formula, symmetry, method, volume of the unit cell (Z = 1) [Å³], volume per atom [Å³]
ZnPt2Co, P4mm, GGA-PBEsol, 53.69, 13.42